We ran DFT (r2SCAN) on LaNi2Sn in Pnma and found that its energy above the convex hull is 37 meV atom⁻¹, its atomisation energy per atom is 4.60 eV atom⁻¹, its total density of states (TDOS) at E<sub>F</sub> is 0.38 per eV per atom, its band value of the electronic specific heat coefficient is 3.60 mJ/(mol K²), its calculated density is 7.93 g cm⁻³ and its formation energy per atom including spin-orbit coupling is -0.472 eV atom⁻¹.
We ran PBEsol+DMFT on the (001) facet of orthorhombic Ti<sub>2</sub>Co<sub>7</sub> in #69 (5.8 Å film) and found that its electronic specific heat coefficient C<sub>el</sub>/T is 85.176 mJ/(mol K²).
We ran DFT (r2SCAN) on orthorhombic BaCa<sub>2</sub>Ga<sub>2</sub>Ge<sub>2</sub> in #71 and found that its energy above the convex hull is 8 meV atom⁻¹, its atomisation energy per atom is 3.49 eV atom⁻¹, its total density of states (TDOS) at E<sub>F</sub> is 0.26 per eV per atom, its band value of the electronic specific heat coefficient is 4.34 mJ/(mol K²) and its calculated density is 4.52 g cm⁻³.
When BaLaAg5Al5 in Pmmm is calculated with DFT (r2SCAN), the energy above the convex hull is 40 meV atom⁻¹, the atomisation energy per atom is 3.50 eV atom⁻¹, the total density of states (TDOS) at E<sub>F</sub> is 0.38 per eV per atom, the band value of the electronic specific heat coefficient is 10.8 mJ/(mol K²) and the calculated density is 6.32 g cm⁻³.